DFT results

compound, space group, theory, enthalpy of formation [eV/atom]
Co3 Mn2 Ta1, "Cmmm, no. 65", r2SCAN, -0.24
Pt3Cu, P63/mmc, PBEsol, -0.05
Co1 Cr1 Mg1 O4, "P4122, no. 91", r2SCAN, -2.23
Cl8 Fe2 Zn1, "C2/m, no. 12", r²SCAN+U+rVV10, -1.06